- HfFePt$_2$ in P4/mmm, #123: r2SCAN with spin–orbit coupling spin magnetisation 0.39 T
- V$_3$Si$_2$ in P4/mbm, #127: r2SCAN with spin–orbit coupling spin magnetisation 0.14 T
- NiRh$_3$Ir$_{12}$ in P4/mmm, #123: r2SCAN with spin–orbit coupling spin magnetisation 0.11 T
- Fe$_4$NiPd$_{15}$ in P4/mmm, #123: r2SCAN with spin–orbit coupling spin magnetisation 0.81 T
- Fe$_2$CoPt$_6$ in Fmmm, #69: r2SCAN with spin–orbit coupling spin magnetisation 0.99 T
- ScTi$_4$Co$_5$ in P4/mmm, #123: r2SCAN with spin–orbit coupling spin magnetisation 0.32 T
- Co$_3$FeS$_8$ in R$\bar{3}$, #148: r2SCAN with spin–orbit coupling spin magnetisation 0.21 T
- CuNiS4 in C2/c: r2SCAN with spin–orbit coupling spin magnetisation 0.09 T
- NaInWF$_6$ in P$\bar{3}$1c, #163: r2SCAN with spin–orbit coupling (remark: may be wrong, to judge by measurements) spin magnetisation 0.14 T
- NbCo$_2$Pd in P4/mmm, #123: r2SCAN with spin–orbit coupling spin magnetisation 0.20 T
- V$_3$Ni$_4$Pt$_4$ in Immm, #71: r2SCAN with spin–orbit coupling spin magnetisation 0.13 T
- MnGeTe$_4$ in P2/m, #10: r2SCAN with spin–orbit coupling spin magnetisation 0.20 T
- Fe$_2$Co$_2$Al$_7$ in C2/m, #12: r2SCAN with spin–orbit coupling spin magnetisation 0.41 T
- Fe$_3$Ni$_4$Al in I4/mmm, #139: r2SCAN with spin–orbit coupling spin magnetisation 1.41 T
- Cr$_3$SeBr$_7$ in P3m1, #156: r2SCAN with spin–orbit coupling spin magnetisation 0.37 T
- NaCa2VF8 in Cmmm: r2SCAN with spin–orbit coupling spin magnetisation 0.13 T